DFT results

Formula	Symmetry	Theory	ε<sub>s</sub>
FHfN	#166	DFT (PBEsol)	21